First-principles data

compound	symmetry	functional	result
ZnCo2O3	Cmc21	r2SCAN+U	current spin polarization P (maximized over direction) 0.0 %; maximum altermagnetic splitting ΔE_max 0.00 eV; average AM spin splitting 0.000 eV; energy of the lowest non-altermagnetic order relative to the lowest altermagnetic order -0.2 meV per magnetic atom
orthorhombic CaVO₃	Pnma	r2SCAN meta-GGA	current spin polarization P (maximized over direction) 0.0 %; maximum altermagnetic splitting ΔE_max 0.00 eV; average AM spin splitting 0.000 eV; energy of the lowest non-altermagnetic order relative to the lowest altermagnetic order -49.9 meV per magnetic atom
K₂Mn(SO₄)₂·2H₂O	P1̄	r2SCAN+U	current spin polarization P (maximized over direction) 0.0 %; maximum altermagnetic splitting ΔE_max 0.00 eV; average AM spin splitting 0.000 eV
ScFe₄Si₂	Pnnm	r2SCAN meta-GGA	current spin polarization P (maximized over direction) 0.0 %; maximum altermagnetic splitting ΔE_max 0.00 eV; average AM spin splitting 0.000 eV; energy of the lowest non-altermagnetic order relative to the lowest altermagnetic order -44.5 meV per magnetic atom
MnCrF₄	I4₁md	r2SCAN meta-GGA	current spin polarization P (maximized over direction) 0.0 %; maximum altermagnetic splitting ΔE_max 0.00 eV; average AM spin splitting 0.000 eV; energy of the lowest non-altermagnetic order relative to the lowest altermagnetic order -8.7 meV per magnetic atom